DFT results

At the r2SCAN level, Bi2F11Zn [Ibam] shows a unit cell volume of 828.8 Å³, a number of atoms in the cell of 56 and a volume per atom of 14.80 Å³.
At the MACE-MPA-0 (machine-learned potential) level, CoInNi2Sb [P-6m2] shows a unit cell volume (5 atoms) of 78.09 Å³.
According to r2SCAN, BN3Ti4 [Pm-3m] has a unit cell volume of 79.27 Å³, a number of formula units Z of 1 and a volume per atom of 9.908 Å³.
According to PBE, Pt2Ru3 [I4/mmm] has a unit cell volume of 144.7 Å³, a number of atoms in the cell of 10 and a volume per atom of 14.47 Å³.
At the r2SCAN level, Pt2Si [P-62m] shows a unit cell volume (9 atoms) of 131.1 Å³.
According to GFN1-xTB (tight binding), Sn [I4/mmm] has a unit cell volume of 289.7 Å³ and a number of atoms in the cell of 8.
At the r2SCAN level, FrNO2 [P3121] shows a unit cell volume of 256.7 Å³, a number of formula units Z of 3 and a volume per atom of 21.39 Å³.
At the r2SCAN level, Al2S3 [Cc] shows a unit cell volume (Z = 4) of 438.2 Å³.
According to MACE-MPA-0 (machine-learned potential), wurtzite InAs [P63mc] has a unit cell volume of 118.9 Å³ and a number of atoms in the cell of 4.
According to r2SCAN+rVV10, Rb2NiC2 [P-3m1] has a unit cell volume of 121.0 Å³ and a number of atoms in the cell of 5.
At the PBE level, PtPdTe2Se2 [Pm] shows a unit cell volume (6 atoms) of 138.1 Å³.
At the r2SCAN level, CdInNa2O4 [P2/m] shows a unit cell volume of 100.7 Å³ and a number of atoms in the cell of 8.
At the PBE+U level, H4Pb2CuO4Cl2 [P4mm] shows a unit cell volume of 196.8 Å³ and a number of atoms in the cell of 13.
According to r2SCAN+D4, Ba2BrLiO2 [R-3m] has a unit cell volume (hexagonal axes, Z = 3) of 460.7 Å³.
According to PET-OMat-S (machine-learned potential), BeHSbSr [P3m1] has a unit cell volume of 77.00 Å³ and a number of formula units Z of 1.
At the BLYP+D3(BJ) level, AgAuB2O4 [C2] (remark: doubtful: it relaxed to a cell whose proportions differ from the given one's by over 8%) shows a unit cell volume (16 atoms) of 201.3 Å³.